First-principles data

At the MACE-MPA-0 (machine-learned potential) level, V2NbCN2 (Pm) shows a conventional cell volume (6 atoms) of 62.86 Å³.

At the HISS level, monoclinic Ni4W (C2/m) (remark: doubtful: it relaxed to a cell whose proportions differ from the given one's by over 8%) shows a unit cell volume of 130.0 Å³, a number of formula units Z of 2 and a volume per atom of 13.00 Å³.